Computed values

PdNiSi4 [P4/mmm] by r²SCAN -> unit cell volume (6 atoms) 86.75 Å³
LaFeAl4 [Pmma] by r²SCAN -> unit cell volume 222.1 Å³, number of atoms in the cell 12
GaBSb2 [R3m] by vdW-DF-C09 -> unit cell volume (hexagonal axes, Z = 3) 282.3 Å³
cubic perovskite lithium metatantalate by LDA -> unit cell volume 59.83 Å³, number of atoms in the cell 5, volume per atom 11.97 Å³
tetragonal germanium oxide by r²SCAN -> unit cell volume 56.08 Å³, number of formula units Z 2
Sc3GaAl2P6 [C222] by GGA-PBEsol -> unit cell volume (Z = 2) 473.9 Å³
V3C [Pmmn] by r²SCAN -> unit cell volume (8 atoms) 92.14 Å³, volume per atom 11.52 Å³
Lu3O4F [C2/c] by r²SCAN -> unit cell volume (32 atoms) 441.9 Å³